| compound | symmetry | case | theory | result |
|---|---|---|---|---|
| hexagonal GdZnTl(10-12) surface | P63/mmc, no. 194 | ZnTl-terminated, with 2 Gd beneath | r²SCAN | specific surface energy 0.91 J m⁻² |
| rhombohedral CrMoF6 | R-3, no. 148 | - | derived from the RPA on the spins' coupling (on r²SCAN+U's orbitals) | ΔE_RPA = E(FM) − E(lowest antiparallel order) 15 meV per magnetic atom |
| tetragonal Ru6RhAl7 | P4/mmm, no. 123 | - | HSE | density of states within about 0.4 eV of the Fermi energy 0.532 states/eV per atom; G_VRH 123.5 GPa; Hill-averaged Young's modulus 313.0 GPa; elastic stiffness coefficient c11 372.6 GPa; elastic stiffness coefficient c12 146.8 GPa; elastic stiffness coefficient c13 151.7 GPa |
| BaYMn2O5 | P4/mmm | - | r²SCAN+U | Vzz(Mn) 1.11 ×10²¹ V/m²; manganese electric field gradient (EFG) asymmetry parameter 0.00; modulus of the manganese nuclear quadrupole coupling e²Qq/h 8.86 MHz; highest nuclear quadrupole resonance frequency of manganese 2.66 MHz |
| orthorhombic Na3Zn2O4 | Pnnm, no. 58 | - | r²SCAN | 3d orbital population per Zn atom (occupied states) 9.9; Zn 3d-band center vs. EF (occupied states) -4.78 eV; 2p orbital population per O atom (occupied states) 5.3; O 2p-band center vs. EF (occupied states) -1.76 eV |
| monoclinic Ru3Cu2Co2 | C2/m, no. 12 | - | r²SCAN | density of states within about 0.2 eV of the Fermi energy 0.969 states/eV per atom; DOS spin polarization near EF -15.89 %; maximum atom-resolved spin moment 2.005 μB |
| orthorhombic CaRh5P2 | Immm, no. 71 | - | r²SCAN | average QTAIM charge of Ca 1.44 e; average QTAIM charge of Rh -0.26 e; average QTAIM charge of P -0.08 e |
| orthorhombic lanthanum rhodate | - | N_O defect, 8d: 0.2, 0.55, 0.7 | r²SCAN with HSE06 band edges | number of unpaired spins in charge state 0 1; number of unpaired spins in charge state -1 0.00 |
| BaMgSnS4 | Fdd2 | - | r²SCAN+rVV10 | m*_DOS (electrons) 0.64 m₀; CB effective density of states at room temperature 1.3e+19 per cm³; gap to the next-higher conduction band 0.04 eV; mh* 1.7 m₀; m*_DOS,h 3.0 m₀; NV (300 K) 1.3e+20 per cm³ |
| cubic Cu3Ru4O12(211) surface | Im-3, no. 204 | - | r²SCAN | specific surface energy 1.51 J m⁻² |
| trigonal Cr2Ga2Se5 | P-3m1, no. 164 | - | PBEsol+DMFT | largest long-lived d-shell local moment in the paramagnetic state 4.061 μB; largest unscreened (instantaneous) d-shell local moment 4.177 μB |
| monoclinic K2RuCl4F2 | C2/m, no. 12 | - | r²SCAN | 2p orbital population per F atom (occupied states) 5.5; band center ε_2p − E_VBM of occupied F states -4.53 eV |